crystal	space group	method	result
Mg$_{2}$ScSbO$_{6}$	No. 146	r²SCAN	electron effective mass m$_{n}$* (density of states) 0.53 m_0; N$_{C}$ (300 K) 9.6e+18 cm^-3; splitting between the lowest and second-lowest conduction bands 1.39 eV; hole mass 5.0 m_0; m$_{h}$* (DOS) 14 m_0; effective DOS N$_{v}$ (T = 300 K) 1.4e+21 cm^-3
TlCoVS3	P21/m	r²SCAN	electron effective mass m$_{n}$* (density of states) 3.7 m_0; N$_{C}$ (300 K) 1.8e+20 cm^-3; energy distance to the next-lowest conduction band with the same spin orientation 0.00 eV; hole mass 2.9 m_0; m$_{h}$* (DOS) 4.7 m_0; effective DOS N$_{v}$ (T = 300 K) 2.6e+20 cm^-3
LaGdZn2Sb2O2	P4mm	r²SCAN	electron effective mass m$_{n}$* (density of states) 0.32 m_0; N$_{C}$ (300 K) 4.6e+18 cm^-3; energy distance to the next-lowest conduction band with the same spin orientation 0.40 eV; hole mass 0.33 m_0; m$_{h}$* (DOS) 2.3 m_0; effective DOS N$_{v}$ (T = 300 K) 8.7e+19 cm^-3
Sr$_{4}$Se$_{3}$S	No. 166	r2SCAN+rVV10	electron effective mass m$_{n}$* (density of states) 0.99 m_0; N$_{C}$ (300 K) 2.5e+19 cm^-3; splitting between the lowest and second-lowest conduction bands 0.87 eV; hole mass 0.91 m_0; m$_{h}$* (DOS) 1.4 m_0; effective DOS N$_{v}$ (T = 300 K) 4.3e+19 cm^-3
C$_{4}$H$_{4}$N$_{8}$	No. 14	r2SCAN+rVV10	electron effective mass m$_{n}$* (density of states) 8.3 m_0; N$_{C}$ (300 K) 6e+20 cm^-3; splitting between the lowest and second-lowest conduction bands 0.00 eV; hole mass 6.5 m_0; m$_{h}$* (DOS) 11 m_0; effective DOS N$_{v}$ (T = 300 K) 8.6e+20 cm^-3
CsNpBS4	P21/m	r²SCAN	electron effective mass m$_{n}$* (density of states) 6.4 m_0; N$_{C}$ (300 K) 4.1e+20 cm^-3; energy distance to the next-lowest conduction band with the same spin orientation 0.00 eV; spin splitting between the conduction band edges 0.83 eV; hole mass 2.3 m_0; m$_{h}$* (DOS) 4.4 m_0
NaZnCo$_{2}$F$_{8}$	No. 65	r2SCAN+U	electron effective mass m$_{n}$* (density of states) 13 m_0; N$_{C}$ (300 K) 1.2e+21 cm^-3; energy distance to the next-lowest conduction band with the same spin orientation 2.16 eV; hole mass 35 m_0; m$_{h}$* (DOS) 18 m_0; effective DOS N$_{v}$ (T = 300 K) 1.8e+21 cm^-3
NH$_{4}$MnBr$_{3}$	No. 173	r2SCAN+U+rVV10	electron effective mass m$_{n}$* (density of states) 0.67 m_0; N$_{C}$ (300 K) 1.4e+19 cm^-3; energy distance to the next-lowest conduction band with the same spin orientation 0.09 eV; hole mass 4.1 m_0; m$_{h}$* (DOS) 7.0 m_0; effective DOS N$_{v}$ (T = 300 K) 4.6e+20 cm^-3
RbKBr$_{2}$	No. 123	r2SCAN+rVV10	electron effective mass m$_{n}$* (density of states) 0.38 m_0; N$_{C}$ (300 K) 6e+18 cm^-3; splitting between the lowest and second-lowest conduction bands 1.11 eV; hole mass 2.9 m_0; m$_{h}$* (DOS) 5.9 m_0; effective DOS N$_{v}$ (T = 300 K) 3.6e+20 cm^-3
KYCoBr$_{6}$	No. 5	r2SCAN+U+rVV10	electron effective mass m$_{n}$* (density of states) 17 m_0; N$_{C}$ (300 K) 1.7e+21 cm^-3; energy distance to the next-lowest conduction band with the same spin orientation 0.46 eV; hole mass 11 m_0; m$_{h}$* (DOS) 11 m_0; effective DOS N$_{v}$ (T = 300 K) 8.7e+20 cm^-3
Fe(SO$_{4}$)$_{2}$	No. 1	r2SCAN+U	electron effective mass m$_{n}$* (density of states) 7.0 m_0; N$_{C}$ (300 K) 4.6e+20 cm^-3; energy distance to the next-lowest conduction band with the same spin orientation 0.02 eV; spin splitting between the conduction band edges 1.87 eV; hole mass 11 m_0; m$_{h}$* (DOS) 5.9 m_0
Na3Sr3Bi2Sb	P-62m	r2SCAN+rVV10	electron effective mass m$_{n}$* (density of states) 0.13 m_0; N$_{C}$ (300 K) 1.2e+18 cm^-3; splitting between the lowest and second-lowest conduction bands 0.39 eV; hole mass 0.39 m_0; m$_{h}$* (DOS) 0.59 m_0; effective DOS N$_{v}$ (T = 300 K) 1.1e+19 cm^-3
K$_{4}$AuO$_{4}$	No. 87	r²SCAN	electron effective mass m$_{n}$* (density of states) 12 m_0; N$_{C}$ (300 K) 1.1e+21 cm^-3; energy distance to the next-lowest conduction band with the same spin orientation 2.75 eV; spin splitting between the conduction band edges 2.74 eV; hole mass 4.0 m_0; m$_{h}$* (DOS) 7.8 m_0
Ga$_{3}$O$_{3}$N	No. 166	r²SCAN	electron effective mass m$_{n}$* (density of states) 0.24 m_0; N$_{C}$ (300 K) 3e+18 cm^-3; splitting between the lowest and second-lowest conduction bands 2.17 eV; hole mass 2.6 m_0; m$_{h}$* (DOS) 5.4 m_0; effective DOS N$_{v}$ (T = 300 K) 3.2e+20 cm^-3
Be3WN4	Pmn21	r²SCAN	electron effective mass m$_{n}$* (density of states) 2.2 m_0; N$_{C}$ (300 K) 8.1e+19 cm^-3; splitting between the lowest and second-lowest conduction bands 0.24 eV; hole mass 1.8 m_0; m$_{h}$* (DOS) 3.7 m_0; effective DOS N$_{v}$ (T = 300 K) 1.8e+20 cm^-3
TlAgScBr6	C2	r2SCAN+rVV10	electron effective mass m$_{n}$* (density of states) 4.9 m_0; N$_{C}$ (300 K) 2.7e+20 cm^-3; energy distance to the next-lowest conduction band with the same spin orientation 2.53 eV; hole mass 2.2 m_0; m$_{h}$* (DOS) 3.2 m_0; effective DOS N$_{v}$ (T = 300 K) 1.5e+20 cm^-3
PbZnUO$_{5}$	No. 15	r²SCAN	electron effective mass m$_{n}$* (density of states) 11 m_0; N$_{C}$ (300 K) 8.6e+20 cm^-3; splitting between the lowest and second-lowest conduction bands 0.00 eV; hole mass 4.2 m_0; m$_{h}$* (DOS) 8.8 m_0; effective DOS N$_{v}$ (T = 300 K) 6.5e+20 cm^-3
Gd2(SO4)3	R-3c	r²SCAN	electron effective mass m$_{n}$* (density of states) 39 m_0; N$_{C}$ (300 K) 6.2e+21 cm^-3; energy distance to the next-lowest conduction band with the same spin orientation 0.00 eV; spin splitting between the conduction band edges 1.53 eV; hole mass 14 m_0; m$_{h}$* (DOS) 13 m_0
BaMn(SeO$_{4}$)$_{2}$	No. 148	r2SCAN+U	electron effective mass m$_{n}$* (density of states) 0.33 m_0; N$_{C}$ (300 K) 4.7e+18 cm^-3; energy distance to the next-lowest conduction band with the same spin orientation 1.27 eV; spin splitting between the conduction band edges 0.23 eV; hole mass 7.3 m_0; m$_{h}$* (DOS) 7.6 m_0
ScVO3	R-3	r2SCAN+U	electron effective mass m$_{n}$* (density of states) 1.4 m_0; N$_{C}$ (300 K) 3.9e+19 cm^-3; energy distance to the next-lowest conduction band with the same spin orientation 0.24 eV; spin splitting between the conduction band edges 0.97 eV; hole mass 6.6 m_0; m$_{h}$* (DOS) 14 m_0
Na$_{2}$ZrPoO$_{6}$	No. 148	r²SCAN	electron effective mass m$_{n}$* (density of states) 1.1 m_0; N$_{C}$ (300 K) 3e+19 cm^-3; splitting between the lowest and second-lowest conduction bands 4.16 eV; hole mass 3.6 m_0; m$_{h}$* (DOS) 6.7 m_0; effective DOS N$_{v}$ (T = 300 K) 4.4e+20 cm^-3
Li$_{3}$LaPu$_{2}$S$_{6}$	No. 12	r²SCAN	electron effective mass m$_{n}$* (density of states) 17 m_0; N$_{C}$ (300 K) 1.7e+21 cm^-3; energy distance to the next-lowest conduction band with the same spin orientation 0.00 eV; m$_{h}$* (DOS) 21 m_0; effective DOS N$_{v}$ (T = 300 K) 2.4e+21 cm^-3; VB1–VB2 splitting in the spin channel of the VBM 0.00 eV
PtSiS	No. 198	r²SCAN	electron effective mass m$_{n}$* (density of states) 6.3 m_0; N$_{C}$ (300 K) 3.9e+20 cm^-3; splitting between the lowest and second-lowest conduction bands 0.27 eV; hole mass 0.38 m_0; m$_{h}$* (DOS) 2.2 m_0; effective DOS N$_{v}$ (T = 300 K) 8.2e+19 cm^-3
Ag$_{2}$PtF$_{6}$	No. 136	r²SCAN	electron effective mass m$_{n}$* (density of states) 4.0 m_0; N$_{C}$ (300 K) 2e+20 cm^-3; splitting between the lowest and second-lowest conduction bands 0.00 eV; hole mass 5.2 m_0; m$_{h}$* (DOS) 11 m_0; effective DOS N$_{v}$ (T = 300 K) 9.5e+20 cm^-3
Er2PoS2	Immm	r2SCAN+rVV10	electron effective mass m$_{n}$* (density of states) 1.2 m_0; N$_{C}$ (300 K) 3.3e+19 cm^-3; splitting between the lowest and second-lowest conduction bands 0.44 eV; hole mass 0.35 m_0; m$_{h}$* (DOS) 0.56 m_0; effective DOS N$_{v}$ (T = 300 K) 1.1e+19 cm^-3
BaCaMnTe$_{3}$	No. 63	r2SCAN+rVV10	electron effective mass m$_{n}$* (density of states) 0.54 m_0; N$_{C}$ (300 K) 1e+19 cm^-3; energy distance to the next-lowest conduction band with the same spin orientation 0.35 eV; hole mass 1.8 m_0; m$_{h}$* (DOS) 3.2 m_0; effective DOS N$_{v}$ (T = 300 K) 1.5e+20 cm^-3
Rb$_{3}$NiO$_{3}$	No. 63	r2SCAN+U	electron effective mass m$_{n}$* (density of states) 25 m_0; N$_{C}$ (300 K) 3.2e+21 cm^-3; energy distance to the next-lowest conduction band with the same spin orientation 0.00 eV; hole mass 28 m_0; m$_{h}$* (DOS) 21 m_0; effective DOS N$_{v}$ (T = 300 K) 2.4e+21 cm^-3
PmCuMgSe$_{3}$	No. 11	r²SCAN	electron effective mass m$_{n}$* (density of states) 0.51 m_0; N$_{C}$ (300 K) 9.1e+18 cm^-3; splitting between the lowest and second-lowest conduction bands 0.40 eV; hole mass 1.0 m_0; m$_{h}$* (DOS) 2.8 m_0; effective DOS N$_{v}$ (T = 300 K) 1.2e+20 cm^-3
SrIn$_{2}$Se$_{4}$	No. 66	r2SCAN+rVV10	electron effective mass m$_{n}$* (density of states) 0.57 m_0; N$_{C}$ (300 K) 1.1e+19 cm^-3; splitting between the lowest and second-lowest conduction bands 0.66 eV; hole mass 0.81 m_0; m$_{h}$* (DOS) 1.6 m_0; effective DOS N$_{v}$ (T = 300 K) 4.9e+19 cm^-3
Mg$_{2}$FeO$_{4}$	No. 65	r2SCAN+U	electron effective mass m$_{n}$* (density of states) 2.7 m_0; N$_{C}$ (300 K) 1.1e+20 cm^-3; energy distance to the next-lowest conduction band with the same spin orientation 0.29 eV; hole mass 2.8 m_0; m$_{h}$* (DOS) 7.1 m_0; effective DOS N$_{v}$ (T = 300 K) 4.8e+20 cm^-3
Ba$_{4}$Se$_{3}$S	No. 166	r2SCAN+rVV10	electron effective mass m$_{n}$* (density of states) 1.0 m_0; N$_{C}$ (300 K) 2.7e+19 cm^-3; splitting between the lowest and second-lowest conduction bands 0.68 eV; hole mass 0.98 m_0; m$_{h}$* (DOS) 2.0 m_0; effective DOS N$_{v}$ (T = 300 K) 7e+19 cm^-3
CaMgF$_{4}$	No. 15	r²SCAN	electron effective mass m$_{n}$* (density of states) 0.57 m_0; N$_{C}$ (300 K) 1.1e+19 cm^-3; splitting between the lowest and second-lowest conduction bands 1.51 eV; hole mass 8.9 m_0; m$_{h}$* (DOS) 9.6 m_0; effective DOS N$_{v}$ (T = 300 K) 7.5e+20 cm^-3